First-principles data

[r2SCAN+rVV10 with HSE06 band edges] Sr2Nb2O7 (010)/SiO2 (100) [P4_12_12] heterojunction: valence band offset ΔEv (positive if lower in SiO2) = 0.29 eV, conduction band offset ΔEc (positive if lower in SiO2) = -3.22 eV